Simulation summary

When monoclinic CuSiS3 [C2/m, no. 12] is calculated with r2SCAN+rVV10, the mean distance from the Cu site to its 4 nearest neighbours is 2.309 Å.